Computed values

Task: estimate the r²SCAN result for orthorhombic BeFeMn2 in Imm2, no. 44.
Answer: unit cell volume (8 atoms) 93.52 Å³

Task: estimate the r²SCAN result for tetragonal Ru4Zr5Sc in P4/mmm, no. 123.
Answer: unit cell volume 186.5 Å³ and number of atoms in the cell 10

Q: What does HSE give for orthorhombic stannous sulfide in Pnma, no. 62?
A: The cell volume V (Z = 4) is 201.1 Å³ and the volume per atom is 25.14 Å³.

Q: What does r²SCAN give for tetragonal ordered Mg0.75Zn0.25Se in I-42m, no. 121?
A: The unit-cell volume (16 atoms) is 405.0 Å³.

Task: estimate the GGA-PBE result for cubic PtV3 in Pm-3m, no. 221.
Answer: conventional cell volume (4 atoms) 56.16 Å³ and volume per atom 14.04 Å³

Q: What does rev-vdW-DF2 give for PtBrCl in Cc?
A: The cell volume V (12 atoms) is 302.5 Å³.

Task: estimate the GGA-PBEsol result for rock-salt magnesium telluride.
Answer: cell volume 206.1 Å³, number of formula units Z 4 and volume per atom 25.76 Å³

Q: What does r²SCAN give for trigonal Be8MgC3N2 in P-3m1, no. 164?
A: The volume of the conventional unit cell is 98.70 Å³ and the number of formula units Z is 1.

Task: estimate the MACE-MPA-0 (machine-learned potential) result for orthorhombic GaIn5P5Sb in Pmm2, no. 25.
Answer: unit cell volume 325.2 Å³, number of formula units Z 1 and volume per atom 27.10 Å³

Q: What does RPBE give for LiCuVO4 in Imma (remark: it relaxed far from the starting structure)?
A: The volume of the unit cell (Z = 4) is 371.8 Å³.

Q: What does PET-OMAD-S (machine-learned potential) give for LiGa2As2 in Cmmm?
A: The conventional cell volume (10 atoms) is 181.6 Å³.

Q: What does r²SCAN give for cubic Cu3Pd4V in Im-3m, no. 229?
A: The cell volume V is 217.4 Å³ and the number of atoms in the cell is 16.

Task: estimate the MACE-MPA-0 (machine-learned potential) result for orthorhombic Al5Cu3 in Pmmm, no. 47.
Answer: unit cell volume 113.9 Å³ and number of atoms in the cell 8

Task: estimate the MS-B86bl result for orthorhombic Cu2PtY3Cd2Mg in Amm2, no. 38.
Answer: cell volume V 386.2 Å³ and number of atoms in the cell 18

Task: estimate the GGA-PBE result for CoPd in R-3m.
Answer: cell volume V (hexagonal axes, 6 atoms) 80.29 Å³

Q: What does GGA-PBEsol give for orthorhombic Ag3AsS4 (silver tetrathioarsenate) in Pmn2_1, no. 31?
A: The unit cell volume (Z = 2) is 347.7 Å³.